* SrZnPF (space group P4/nmm), electrons: r2SCAN + spin-orbit coupling thermopower at 900 K for a doping level of 1e+18 cm⁻³ -517 uV/K, thermopower at 900 K for a doping level of 1e+19 cm⁻³ -325 uV/K, thermopower at 900 K for a doping level of 1e+20 cm⁻³ -141 uV/K
* Hf2Nb2WC5 (space group #160), R3m site ordering, fraction of unlike pairs = 30%: PET-OMAD-S (machine-learned potential) energy relative to the R3m ordering with 20% unlike pairs -13.02 meV/atom
* TcPt3O6 (space group #65), under biaxial strain of +3% in the (010) plane, other dimensions fixed: PET-MAD-S 1.6 (machine-learned potential) (remark: doubtful: it relaxed to a cell whose proportions differ from the given one's by over 8%) total energy per atom referenced to zero strain 31.22 meV/atom, average in-plane stress (tensile positive) 13.61 GPa
* Cu2HgSiSeS3 (space group Cm), electrons: HSE06 + spin-orbit coupling maximum power factor divided by relaxation time at 300 K 3.8 ×10¹⁰ W/(m K² s), maximum power factor divided by relaxation time at 600 K 14 ×10¹⁰ W/(m K² s), maximum power factor divided by relaxation time at 900 K 27 ×10¹⁰ W/(m K² s)
* cubic pyrochlore silver antimonate, inner-shell 3d5/2 electrons of Sb atoms: HSE06 binding energy with respect to the top of the valence band 525.30 eV
* La3Ga3Al2SnO14 (space group P321), (10-12) surface: r2SCAN specific surface energy 1.5 J/m^2
* Y2O2(CN2) (yttrium dioxymonocyanamide) (space group #164): HSE06 calculated lowest direct bandgap 5.21 eV
* SrZn4 (space group #139): r2SCAN interband imaginary permittivity ε″ at 0.5 eV 44, interband imaginary permittivity ε″ at 0.75 eV 31, interband imaginary permittivity ε″ at 1 eV 34, interband imaginary permittivity ε″ at 1.25 eV 27, interband imaginary permittivity ε″ at 1.5 eV 24, interband imaginary permittivity ε″ at 2 eV 13
* Ca3(PO4)2 (TCP) (space group #14): HSE06 calculated band-gap energy 6.4 eV
* Cu8In (space group #139): PET-OMat-S (machine-learned potential) mean atomic volume 13 A^3/atom
* amorphous Si59Mg36Al5 oxide: r2SCAN with HSE06's shift (remark: a learned potential made the glass) calculated Tauc-plot optical bandgap 6.022 eV, refractive index (633 nm) 1.563
* Ti4ZnAlO2 (space group #187): r2SCAN Zn-site V_zz -8.80 ×10²¹ V/m², Zn quadrupolar asymmetry parameter η_Q 0.00, magnitude of C_Q(Zn) 26.0 MHz, highest Zn NQR frequency 7.79 MHz, Al-site V_zz -3.75 ×10²¹ V/m², Al quadrupolar asymmetry parameter η_Q 0.00
* Y5Ge0.75Sn2.25 (space group #193), statistically disordered mixed crystal: r2SCAN mixing enthalpy ΔH_mix 10.7 meV/atom, mixing enthalpy interaction parameter 0.153 eV per shared site, net spin moment m_s 0.05 Bohr magnetons per atom, D_calc 5.72 g/cm^3, volume in excess of the Vegard's law prediction 0.1 %
* SrIn2P2 (space group #194), interstitial hydrogen atom, in the growth environment that most promotes this defect: r2SCAN+rVV10 with HSE06 band edges (remark: further charges may be stable) defect formation enthalpy with the Fermi energy at midgap 1.50 eV
* CuSnP (space group Pnma): r2SCAN+rVV10 E_f 0.0 eV per atom
* C10H18N2O7Zn (space group #2): r2SCAN+rVV10 shifted to the HSE06 gap 589 nm refractive index for polarization 33° off the c-axis 1.51, refractive index at 589 nm in a direction 32° from the a axis 1.78, n(589 nm) at 15° from the b axis 1.78
* Sc6BBi2 (space group #225): r2SCAN spectral reflectance R(λ) at 450 nm 42 %, spectral reflectance R(λ) at 550 nm 50 %, spectral reflectance R(λ) at 633 nm 49 %, spectral reflectance R(λ) at 650 nm 48 %
* aragonite (calcium carbonate): HSE06 calculated band-gap energy 6.2 eV
* Ca3Pd5Zn2 (space group P4/mbm): r2SCAN spectral reflectance R(λ) at 450 nm 57 %, spectral reflectance R(λ) at 550 nm 60 %, spectral reflectance R(λ) at 633 nm 58 %, spectral reflectance R(λ) at 650 nm 57 %
* BaSc2ZnSe5 (space group #140): HSE06 E_f -1.6 eV per atom
* pyrochlore Lu2V2O7 (space group Fd-3m), +2.4% uniaxial strain along [110], other dimensions held: PBEsol minimum optical phonon frequency ω_min at the Γ point (imaginary modes negative) -315.7 1/cm
* Ti3C2Bi (space group P63/mmc): r2SCAN N(E_F) including spin-orbit coupling 0.49 per eV per atom
* AuSn2Sb (space group R-3m), (11-20) surface, 8.4 Å film: TM DOS within ~0.2 eV of E_F 0.452 states/eV per atom
* Hf2MoIn (space group P4/mmm), at 4 GPa: r2SCAN mean atomic volume 19 A^3/atom
* YBi2F11 (space group Ibam): r2SCAN CIELAB lightness L* 23, redness (a*) 0.00, b* value -7, CIELAB chroma C* 7
* LiIrF6 (space group #148): r2SCAN and HSE06 wavenumber of the most intense infrared band 617 1/cm, IR intensity of the most intense mode 773 km/mol, summed IR intensity ΣI_IR 2309 km/mol, highest infrared-active longitudinal optical mode frequency 698 1/cm
* BaBi2Te4 (space group #63): r2SCAN+rVV10 band gap pressure coefficient 9.9 meV/GPa, calculated V(dE_g/dV) -0.40 eV, calculated volume deformation potential of the minimum direct band gap 0.30 eV, bulk modulus 40.5 GPa
* HoMn12 (space group #119): r2SCAN μ_net without 4f moments 0.00 μB per formula unit
* Tl2MoO2F4 (space group #40): r2SCAN d_NN(Mo–O) 1.72 Å, d_NN(Mo–F) 1.89 Å, d_NN(Tl–F) 2.71 Å
* BaLaCuRuO6 (space group #1): r2SCAN mean atomic volume 13 A^3/atom
* Mg2ZnS3 (space group Cmc21), neutral Zn vacancy, Zn-rich: r2SCAN E_form 5.0 eV
* NpO2(IO3) (space group #33): r2SCAN and HSE06 (remark: signs depend on the cell's orientation) piezoelectric coefficient e15 -0.47 C/m2, piezoelectric coefficient e24 -0.38 C/m2, piezoelectric coefficient e31 -0.53 C/m2, piezoelectric coefficient e32 -0.27 C/m2, piezoelectric coefficient e33 -0.81 C/m2